DFT results

| Crystal | Symmetry | System | Functional | Remark | Result |
|---|---|---|---|---|---|
| Li8TaNb7O24 (lithium tantalum niobium oxide) | R3, rhombohedral | n-type carriers | HSE06 + spin-orbit coupling | - | Seebeck coefficient S at T = 900 K and doping concentration 1e+18 cm⁻³ -838 μV K⁻¹; Seebeck coefficient S at T = 900 K and doping concentration 1e+19 cm⁻³ -640 μV K⁻¹; Seebeck coefficient S at T = 900 K and doping concentration 1e+20 cm⁻³ -442 μV K⁻¹; Seebeck coefficient S at T = 900 K and doping concentration 1e+21 cm⁻³ -244 μV K⁻¹ |
| YAuO2 (yttrium gold oxide) | P6_3/mmc, hexagonal | +0.5% equibiaxial strain in (0001) | HSE06@PBE | - | calculated Eg (direct) 3.416 eV |
| BaAl2O4 | P6322 | (0001) surface, ending in Al over 3 O, from the bulk band edges | HSE06 | - | E_vac − E_CBM 1.48 eV |
| CaTi4O9 (calcium titanium oxide) | P4/n, tetragonal | at a temperature of 600 K | r2SCAN | - | phonon frequency below which 50% of the heat is carried 74 1/cm; phonon frequency below which 90% of the heat is carried 547 1/cm |
| praseodymium aluminate | R-3c, rhombohedral | - | r2SCAN | - | electron effective mass m* 0.71 m_0 |
| Al4BNSb4 | R3m | - | LDA | - | E_f 0.04 eV/atom |
| Ru4Rh3Pt2 | C2/m | - | r2SCAN | - | K0 302 GPa |
| Nb2Ni2Al | Cmmm | - | r2SCAN | - | dNN(Ni–Al) 2.45 Å; dNN(Nb–Ni) 2.65 Å |
| La-Ni-Au compound LaNiAu2 | Cmcm, orthorhombic | (110) surface, film thickness 11.5 Å | HISS | - | work function 4.29 eV |
| BiGa2S4 | P4/nnc | Se on S's site, in the growth that favours it most | r2SCAN with HSE06 band edges | further charges may be stable | formation energy at the VBM for charge state 0 0.03 eV |
| amorphous Mn60B31P9 | - | - | r2SCAN | a learned potential made the glass | material density 5.85 g/cm^3 |
| Rb3ScCl6 | Fm-3m | - | r2SCAN+rVV10 | - | D_calc 2.59 g/cm^3 |
| Ca-Bi compound CaBi | C2/m, monoclinic | - | r2SCAN+rVV10 | - | volume-normalised absorption cross-section of a small spherical particle in water over 400–700 nm 11 μm²/μm³; volume-normalised absorption cross-section of a small spherical particle in water over 700–1350 nm 3.9 μm²/μm³ |
| Cd2Mg2ZnSe5 | R3m | - | optB86b-vdW | - | electron effective mass m* 0.12 m_0 |
| ordered Hf0.5Ti1.5N | Imma, orthorhombic | - | PBEsol | - | average DOS within approximately ±0.4 eV of the Fermi level 0.495 states/eV per atom |
| Ba1 Cu2 Ge1 S4 | P3_121, trigonal | Vac_Ge, in the growth regime where the defect forms most readily | r2SCAN with HSE06 band edges | - | formation energy at the VBM for charge state 0 2.43 eV; formation energy at the VBM for charge state -1 3.85 eV; formation energy at the VBM for charge state -2 5.23 eV |